Calculated properties

- Rb8I3BrCl4 (R-3m): r2SCAN+rVV10 electron effective mass 0.40 m0
- YSc2InN (P4/mmm): WC electronic density of states near the Fermi level (within about 0.4 eV) 0.484 states/eV per atom
- Nb5Ir (P2/m): LDA (VWN) electronic density of states near the Fermi level (within about 0.4 eV) 0.795 states/eV per atom
- C19H14N2O3 (P-1): HSE06 computed smallest direct band-gap energy E_g,dir 3.71 eV, computed E_g (with SOC) 3.71 eV
- Ga2SeS (R3m): HSE06+D3(BJ) computed minimum direct band gap 2.071 eV
- K3AgBr3I (Cm): PBEsol bulk modulus B_0 14 GPa
- TiSnO3 (P2_1/m), H_i: HSE06 (+1/0) charge transition level above the VBM 2.09 eV, (+1/0) charge transition level below the CBM 1.00 eV
- NaCaLaBr6 (P3): r²SCAN lowest q = 0 optical phonon frequency ν_opt (minus sign if imaginary) 50.06 cm-1, average ε_∞ 3.816, directionally averaged long-wavelength refractive index 1.954, optical birefringence (extraordinary minus ordinary) 0.040
- L12 Pt3Cu (Pm-3m), Vac_Pt[0], Pt-rich growth conditions: r2SCAN+rVV10 formation energy 1.6 eV
- Tl3AgS2 (C2/m): r2SCAN+rVV10 nearest-neighbour bond length d(Ag–S) 2.61 Å, nearest-neighbour bond length d(Tl–S) 2.88 Å
- Fe5Co3PtNi (P4mm): MS2 electronic density of states near the Fermi level (within about 0.2 eV) 0.687 states/eV per atom, DOS spin polarization near E_F -58.52 %, maximum site-projected spin moment 2.980 μ_B
- BaAg2SiSe2S2 (C2): r2SCAN+rVV10 phonon cut-off frequency ν_max 530 cm-1, highest longitudinal-optic mode frequency at the Brillouin zone centre 530 cm-1, average phonon frequency 170 cm-1, equivalent Debye temperature for the first phonon frequency moment 325 K, largest phonon band gap 84 cm-1, zero-point vibrational energy (ZPVE) 31.5 meV atom⁻¹